Nb2MoAl (space group P42/mmc) by DFT (PBEsol) => cell volume V (Z = 2) 130.0 Å³